compound & space group & theory & reflectance (450 nm) [%] & reflectance (550 nm) [%] & reflectance (633 nm) [%] & reflectance (650 nm) [%] \\
\hline
SmRu$_2$Si$_2$ (samarium ruthenium silicide) & I4/mmm & r2SCAN meta-GGA & 37 & 47 & 48 & 47 \\
CaMgAuIn intermetallic & Cmc2$_1$ & r2SCAN meta-GGA & 60 & 56 & 53 & 53 \\